DFT results

| Crystal | Space group | Case | Method | Remark | Formation energy per atom [eV per atom] | experimental value |
|---|---|---|---|---|---|---|
| ZnMn2F6 | C2/m, no. 12 | - | HSE06 | - | -2.78 | - |
| TaMoTe4 | Pmn21, no. 31 | - | r²SCAN+rVV10 | - | -0.36 | - |
| Nd2NiSb2 | P-4m2 | - | r2SCAN | - | -1.14 | - |
| CsRb2Mo3Re3As6 | Amm2, no. 38 | spin-unpolarized | r2SCAN | - | -0.39 | - |
| CrVMo2O6 | R3, no. 146 | - | r²SCAN+U+rVV10 | - | -2.19 | - |
| Lu3SiC | Pm-3m | - | r2SCAN | - | -0.60 | - |
| FeTiRuO6 | P21, no. 4 | - | r²SCAN+U | - | -2.01 | - |
| LiCuCO3 | Cmcm, no. 63 | - | r²SCAN+rVV10 | - | -1.49 | - |
| Ti2IrAl | P4/mmm, no. 123 | - | MACE-MPA-0 (machine-learned potential) | doubtful: it relaxed to a cell whose proportions differ from the given one's by over 8% | -0.57 | - |
| YMn6Sn6 | P6/mmm, no. 191 | - | r²SCAN+rVV10 | - | -0.23 | - |
| LaAl6 | Pm-3m, no. 221 | - | r2SCAN | - | 0.48 | - |
| LaPtBiSb | P4/nmm, no. 129 | - | r2SCAN | - | -0.92 | - |
| PbHg2CdF6 | P4/nmm, no. 129 | - | r2SCAN | - | -2.04 | - |
| Sn2ZrTiO6 | P4mm, no. 99 | - | SevenNet-l3i5 (machine-learned potential) | - | -2.31 | - |
| NbTc2Ge | Fm-3m | - | r2SCAN | - | -0.32 | - |
| Cu2ZnWO5 | P4/n, no. 85 | - | r2SCAN | - | -1.44 | - |
| Y3Rh2Si3 | Cmcm, no. 63 | - | r²SCAN+rVV10 | - | -1.07 | - |
| Cm3Pd2Ga5Al4 | C2/m | - | r2SCAN | - | -0.63 | - |
| YTh2B6 | P6/mmm | - | r2SCAN | - | -0.53 | - |
| Li2CoCl4 | Fd-3m | - | r²SCAN+U | - | -1.62 | - |
| Cu2IO6 | C2/c, no. 15 | - | r²SCAN+rVV10 | - | -0.45 | - |
| Tm2Si2O7 | C2/m | - | r2SCAN | - | -3.56 | - |
| ordered Zr0.5Ti0.5O2 | I-4m2, no. 119 | - | SevenNet-0 (machine-learned potential) | - | -3.19 | ZrTiO4 (Pbcn): formation enthalpy = -2024.1 kJ/mol (298 K) |
| Li3B2 | I41/amd, no. 141 | - | PBEsol | - | 0.07 | - |